Q: What does r²SCAN+rVV10 give for tantalum dinitride (No. 12)?
A: The volume of the conventional unit cell (Z = 8) is 276.0 Å³.

Q: What does DFT (PBEsol) give for the Pb-Ga compound Pb₃Ga₅ (No. 21)?
A: The conventional cell volume (16 atoms) is 369.6 Å³ and the volume per atom is 23.10 Å³.

Task: estimate the PET-MAD-S 1.6 (machine-learned potential) result for La4PSe3 (I4/mmm).
Answer: volume of the conventional unit cell 450.6 Å³ and number of atoms in the cell 16

Q: What does SevenNet-0 (machine-learned potential) give for PbLaAlO4 (I4mm)?
A: The cell volume V is 185.6 Å³ and the number of formula units Z is 2.

Task: estimate the DFT (PBE) result for the Ba-Bi compound Ba₂Bi (No. 139).
Answer: cell volume (12 atoms) 557.4 Å³

Q: What does DFT (PBEsol) give for LiZn2ScO4 (Aem2)?
A: The unit-cell volume is 382.8 Å³, the number of atoms in the cell is 32 and the volume per atom is 11.96 Å³.

Q: What does DFT (PBEsol) give for Al₄PSb₃ (No. 25)?
A: The cell volume is 214.5 Å³ and the number of formula units Z is 1.

Task: estimate the DFT (r2SCAN) result for Na2Pb3Se5 (C2/m).
Answer: volume of the unit cell (Z = 2) 535.8 Å³

Q: What does AM05 give for LiBaPb₃B₃N₆ (No. 166)?
A: The unit cell volume (hexagonal axes, Z = 3) is 638.0 Å³.

Task: estimate the DFT (r2SCAN) result for holmium chromium oxide (Ho₂CrO₆) (No. 15).
Answer: cell volume 432.0 Å³ and number of atoms in the cell 36

Task: estimate the rVV10 result for NbMoWReSe₈ (No. 25).
Answer: unit cell volume 258.7 Å³ and number of formula units Z 1

Task: estimate the DFT (r2SCAN) result for cadmium selenogallate (No. 5).
Answer: unit cell volume 365.6 Å³, number of atoms in the cell 14 and volume per atom 26.11 Å³

Task: estimate the PET-OMAD-S (machine-learned potential) result for Ge2SSe (R-3m).
Answer: conventional cell volume (hexagonal axes) 242.8 Å³, number of atoms in the cell 12 and volume per atom 20.23 Å³

Q: What does DFT (r2SCAN) give for titanium cobalt boride (TiCoB) (No. 62)?
A: The cell volume V (Z = 4) is 122.6 Å³.

Task: estimate the DFT-LDA result for Hg₂SnSiBi₄ (No. 82).
Answer: volume of the unit cell 548.4 Å³ and number of formula units Z 2

Task: estimate the rev-vdW-DF2 result for WZrTiSe6 (Cm).
Answer: unit cell volume 395.0 Å³, number of atoms in the cell 18 and volume per atom 21.94 Å³